Calculated properties

Crystal, Space group, Functional, Formation energy per atom [eV atom⁻¹]
2H-NbLiS2, No. 194, DFT (r2SCAN), -1.50
cubic perovskite PbGeO3, -, DFT (r2SCAN), -1.47
Be2Co3B4, No. 191, DFT (r2SCAN), -0.20
WRu2Pt, Fm-3m, PET-MAD-S 1.6 (machine-learned potential), 0.17
Sn3Tl4O8, No. 164, DFT (r2SCAN), -1.39
Ga2Mg2S5, No. 164, vdW-DF3-opt2, -1.09
HfTaTi2N4, I-4m2, DFT-PBE, -1.53
Ni4TeO8, No. 2, r2SCAN+U, -1.07